First-principles data

GaPtS (P2_1, no. 4) / r²SCAN / shear elastic modulus: 65.7 GPa / Young's modulus (Y): 168 GPa / Poisson ratio: 0.28 / D_calc: 9.49 g cm⁻³ / incompressibility K: 126 GPa / universal anisotropic index: 0.32